{"formula": "AsBiIr", "sg": "P2₁/c, monoclinic", "xc": "r2SCAN meta-GGA", "distance between the nearest iridium and arsenic atoms [Å]": 2.45, "distance between the nearest iridium and bismuth atoms [Å]": 2.76}
{"formula": "Al₄CoRh₂", "sg": "P4/mmm, tetragonal", "xc": "r2SCAN meta-GGA", "distance between the nearest rhodium and aluminum atoms [Å]": 2.52, "distance between the nearest cobalt and aluminum atoms [Å]": 2.53}
{"formula": "Au₃NbZn₂", "sg": "P4/mmm, tetragonal", "xc": "r2SCAN meta-GGA", "distance between the nearest gold and zinc atoms [Å]": 2.74, "distance between the nearest niobium and gold atoms [Å]": 2.88}
{"formula": "AgPdZn₅", "sg": "Imma, orthorhombic", "xc": "r2SCAN meta-GGA", "d_NN(Zn–Zn) [Å]": 2.59, "distance between the nearest palladium and zinc atoms [Å]": 2.61, "distance between the nearest silver and zinc atoms [Å]": 2.63}
{"formula": "P₃TlZn₄", "sg": "R3̄m, rhombohedral", "xc": "r2SCAN meta-GGA", "distance between the nearest zinc and phosphorus atoms [Å]": 2.34, "distance between the nearest thallium and phosphorus atoms [Å]": 3.33}
{"formula": "Ag₃Hf₂", "sg": "P4/nmm, tetragonal", "xc": "r2SCAN meta-GGA", "d_NN(Ag–Ag) [Å]": 2.84, "distance between the nearest hafnium and silver atoms [Å]": 2.89}
{"formula": "C₁₁H₁₄N₂OS", "sg": "P1̄, triclinic", "xc": "r²SCAN+rVV10", "distance between the nearest hydrogen and nitrogen atoms [Å]": 1.02, "distance between the nearest carbon and hydrogen atoms [Å]": 1.08, "distance between the nearest carbon and oxygen atoms [Å]": 1.22, "distance between the nearest carbon and nitrogen atoms [Å]": 1.33, "d_NN(C–C) [Å]": 1.39, "distance between the nearest carbon and sulfur atoms [Å]": 1.68}
{"formula": "neptunium(IV) bromide (NpBr₄)", "sg": "C2/m, monoclinic", "xc": "r²SCAN+rVV10", "distance between the nearest neptunium and bromine atoms [Å]": 2.64}
{"formula": "CeNi₅Si₂", "sg": "Immm, orthorhombic", "xc": "r2SCAN meta-GGA", "distance between the nearest nickel and silicon atoms [Å]": 2.20, "distance between the nearest cerium and silicon atoms [Å]": 2.98}
{"formula": "FeO₂₀Ru₄Sr₁₀", "sg": "I4/m, tetragonal", "xc": "r²SCAN+U", "distance between the nearest ruthenium and oxygen atoms [Å]": 1.92, "distance between the nearest iron and oxygen atoms [Å]": 1.98, "distance between the nearest strontium and oxygen atoms [Å]": 2.44}
{"formula": "Hf₂MgNi₉", "sg": "P4/mmm, tetragonal", "xc": "r2SCAN meta-GGA", "distance between the nearest magnesium and nickel atoms [Å]": 2.55, "d_NN(Ni–Ni) [Å]": 2.55, "distance between the nearest hafnium and nickel atoms [Å]": 2.59}
{"formula": "Al₃Au₃Sr", "sg": "P2₁/m, monoclinic", "xc": "r2SCAN meta-GGA", "distance between the nearest gold and aluminum atoms [Å]": 2.51, "distance between the nearest strontium and gold atoms [Å]": 3.16}
{"formula": "FeOsTe₄", "sg": "P2/m, monoclinic", "xc": "r2SCAN meta-GGA", "distance between the nearest iron and tellurium atoms [Å]": 2.56, "distance between the nearest osmium and tellurium atoms [Å]": 2.64}
{"formula": "CoNaSSe", "sg": "R3m, rhombohedral", "xc": "r2SCAN meta-GGA", "distance between the nearest cobalt and sulfur atoms [Å]": 2.32, "distance between the nearest cobalt and selenium atoms [Å]": 2.39, "distance between the nearest sodium and sulfur atoms [Å]": 2.83}
{"formula": "CaO₄Tl₂", "sg": "Cmcm, orthorhombic", "xc": "r2SCAN meta-GGA", "distance between the nearest thallium and oxygen atoms [Å]": 2.15, "distance between the nearest calcium and oxygen atoms [Å]": 2.33}
{"formula": "Zr2Mn2Sn", "sg": "Cmmm", "xc": "r2SCAN meta-GGA", "d_NN(Mn–Mn) [Å]": 2.53, "distance between the nearest manganese and tin atoms [Å]": 2.83, "distance between the nearest zirconium and manganese atoms [Å]": 2.92}
{"formula": "Au₇Ga₅Y", "sg": "Imm2, orthorhombic", "xc": "r2SCAN meta-GGA", "distance between the nearest gold and gallium atoms [Å]": 2.64, "distance between the nearest yttrium and gold atoms [Å]": 2.88}
{"formula": "GaPd₄Zn₂Zr", "sg": "P4/mmm, tetragonal", "xc": "r2SCAN meta-GGA", "distance between the nearest palladium and gallium atoms [Å]": 2.66, "distance between the nearest palladium and zinc atoms [Å]": 2.66, "distance between the nearest zirconium and palladium atoms [Å]": 2.76}
{"formula": "PdTi₄", "sg": "I4/mmm, tetragonal", "xc": "r2SCAN meta-GGA", "distance between the nearest titanium and palladium atoms [Å]": 2.75, "d_NN(Ti–Ti) [Å]": 2.79}
{"formula": "AlLaSe₃", "sg": "C2/m, monoclinic", "xc": "r²SCAN+rVV10", "distance between the nearest aluminum and selenium atoms [Å]": 2.35, "distance between the nearest lanthanum and selenium atoms [Å]": 3.07}
{"formula": "MnFeB2", "sg": "Amm2", "xc": "r2SCAN meta-GGA", "d_NN(B–B) [Å]": 1.78, "distance between the nearest iron and boron atoms [Å]": 2.17, "distance between the nearest manganese and boron atoms [Å]": 2.18}
{"formula": "NiO₄V", "sg": "C2/m, monoclinic", "xc": "r²SCAN+U", "distance between the nearest vanadium and oxygen atoms [Å]": 1.62, "distance between the nearest nickel and oxygen atoms [Å]": 1.86}
{"formula": "BiCrIn₂S₆", "sg": "P2₁/m, monoclinic", "xc": "r²SCAN+rVV10", "distance between the nearest chromium and sulfur atoms [Å]": 2.26, "distance between the nearest indium and sulfur atoms [Å]": 2.54, "distance between the nearest bismuth and sulfur atoms [Å]": 2.66}
{"formula": "In₃PdRu₂Sc₃", "sg": "P6̄2m, hexagonal", "xc": "r2SCAN meta-GGA", "distance between the nearest palladium and indium atoms [Å]": 2.71, "distance between the nearest ruthenium and indium atoms [Å]": 2.77, "distance between the nearest scandium and ruthenium atoms [Å]": 2.88}
{"formula": "F₅MnY", "sg": "C2/c, monoclinic", "xc": "r²SCAN+U", "distance between the nearest manganese and fluorine atoms [Å]": 2.06, "distance between the nearest yttrium and fluorine atoms [Å]": 2.13}
{"formula": "Pd₄PtTa₂", "sg": "C2/m, monoclinic", "xc": "r2SCAN meta-GGA", "distance between the nearest tantalum and platinum atoms [Å]": 2.71, "d_NN(Pd–Pd) [Å]": 2.72, "distance between the nearest tantalum and palladium atoms [Å]": 2.73}
{"formula": "CuPtRuSi", "sg": "F4̄3m, cubic", "xc": "r2SCAN meta-GGA", "distance between the nearest platinum and copper atoms [Å]": 2.55, "distance between the nearest ruthenium and copper atoms [Å]": 2.55, "distance between the nearest ruthenium and silicon atoms [Å]": 2.55}
{"formula": "Br₂CeSe₂", "sg": "P1̄, triclinic", "xc": "r²SCAN+rVV10", "d_NN(Se–Se) [Å]": 2.31, "distance between the nearest cerium and bromine atoms [Å]": 2.88}
{"formula": "CuMgRbS₂", "sg": "Cmme, orthorhombic", "xc": "r²SCAN+rVV10", "distance between the nearest copper and sulfur atoms [Å]": 2.14, "distance between the nearest magnesium and sulfur atoms [Å]": 2.46, "distance between the nearest rubidium and sulfur atoms [Å]": 3.39}
{"formula": "BrS₈Si₂Y₃", "sg": "C2/c, monoclinic", "xc": "r2SCAN meta-GGA", "distance between the nearest silicon and sulfur atoms [Å]": 2.11, "distance between the nearest yttrium and bromine atoms [Å]": 2.78, "distance between the nearest yttrium and sulfur atoms [Å]": 2.84}
{"formula": "AsLa₄SbSe₂", "sg": "P2/m, monoclinic", "xc": "r²SCAN+rVV10", "distance between the nearest lanthanum and arsenic atoms [Å]": 3.07, "distance between the nearest lanthanum and selenium atoms [Å]": 3.07, "distance between the nearest lanthanum and antimony atoms [Å]": 3.15}
{"formula": "MgP2", "sg": "P43212", "xc": "r2SCAN meta-GGA", "d_NN(P–P) [Å]": 2.17, "distance between the nearest magnesium and phosphorus atoms [Å]": 2.55}